- Cd2PdO4 (space group Pbam): DFT-r2SCAN hole mass (along a) 1.1 m_e, hole mass (along c) 1.4 m_e, hole mass (along b) 1.5 m_e
- Nb2MnRh9 (space group P4/mmm): DFT-r2SCAN site moments (Mn) 3.85 μB
- ScOs2 (space group P63/mmc, no. 194): optB86b-vdW net moment 0.00 μB per atom
- La2PdSn6 (space group Amm2): DFT-r2SCAN (remark: metallic, and in good metals electrons carry most of the heat) bulk over shear modulus 1.67, longitudinal sound speed 3.97 km/s, transverse sound speed 2.29 km/s, mean sound speed 2.54 km/s, Debye temperature 251 K, minimum lattice thermal conductivity 0.52 W/(m K)
- monoclinic ZrO2 (space group P21/c), Cl on O's site next to Si on Zr's site: DFT-HSE06 (remark: the host may rearrange around Cl_O–Si_Zr(+3)) transition level above valence band (+3/+1) 0.50 eV, transition level below conduction band (+3/+1) 4.70 eV
- C4H8Cl2CoO2 (space group C2/c, no. 15), at T = 300 K: r²SCAN+rVV10 frequency below which heat is carried (50%) 47 cm-1
- YMnCo4 (space group F-43m, no. 216): DFT-r2SCAN energy of formation -0.12 eV per atom
- La3Ga5SiO14 (space group P3), electrons: HSE06 + SOC Seebeck coefficient at 300 K (doping 1e+18 per cm³) -380 μV/K, Seebeck coefficient at 300 K (doping 1e+19 per cm³) -192 μV/K, Seebeck coefficient at 300 K (doping 1e+20 per cm³) -56 μV/K
- Ca2AsI (space group R-3m, no. 166): r²SCAN+rVV10 computed band gap 1.80 eV
- MnCoIrAl (space group F-43m): DFT-r2SCAN states at Fermi level with spin-orbit coupling 0.31 per eV per atom, cohesive energy with spin-orbit coupling 5.04 eV/atom
- Ba2Zn3Se5 (space group Cm, no. 8): DFT-r2SCAN energy of formation -1.39 eV per atom
- quartz-type BAsO4 (space group P3121), (10-10) surface, ending in O over half a plane of O, B (out of BAs), As (out of BAs), half a plane of O, O and O, from the bulk band edges: DFT-HSE06 surface electron affinity 4.16 eV
- EuReH9 (space group Cmcm, no. 63): DFT-r2SCAN hole mass (along c) 20 m_e, hole mass (along a) 21 m_e, hole mass (along b) 23 m_e
- Y2AuIr (space group Fm-3m): DFT-PBEsol volume 20.8 Å³ per atom
- Pb4SnSTe4 (space group I4mm): PET-OMat-S (machine-learned potential) volume 33.7 Å³ per atom
- Ti4ZnC3 (space group P63/mmc, no. 194): DFT-r2SCAN interband ε2 (3 eV) 16, interband ε2 (5 eV) 11
- YSb3 (space group Pmm2, no. 25): r²SCAN+rVV10 states at the Fermi level per eV per atom of its element (Y 4d) 0.024, states at the Fermi level per eV per atom of its element (Sb 5s) 0.006, states at the Fermi level per eV per atom of its element (Sb 5p) 0.049
- CsTl2BiF6 (space group R3, no. 146): HSE06+BSE binding energy of the lowest direct exciton 1.298 eV, energy of the lowest bright exciton 4.417 eV, refractive index at 589 nm with excitons 1.885
- HfTiSbP (space group P-3m1, no. 164): DFT-r2SCAN states at the Fermi level 0.29 per eV per atom
- KNiCl3 (space group P63cm): r²SCAN+U energy above hull 0.0 meV/atom, density 2.81 g/cm³
- Cs5TcO4F2 (space group Amm2, no. 38): r²SCAN+rVV10 nearest neighbours (Tc–O) 1.83 Å, nearest neighbours (Cs–F) 2.89 Å, nearest neighbours (Cs–O) 2.90 Å
- Sr3Au3Si (space group C2/m, no. 12): DFT-r2SCAN field gradient Vzz (Si) 0.96 ×10²¹ V/m²
- ZnCl2 (space group P42/nmc): r²SCAN+rVV10 bulk modulus 21 GPa [experiment: ZnCl2 (distorted CdI2 type): bulk modulus 45 GPa (high-pressure phase)]
- SrLa2S2F4 (space group I4/mmm): DFT-PBEsol lowest optical phonon at the zone centre (negative if imaginary) 72.32 cm⁻¹